According to r2SCAN+rVV10, Ag₃AsSe₄ (space group Pmn2₁, No. 31) has a non-polar reference's energy above the crystal of 96.8 meV/atom.
At the r2SCAN+rVV10 level, Ba₂LaInSe₅ (space group Cmc2₁, No. 36) shows a non-polar reference's energy above the crystal of 140 meV/atom.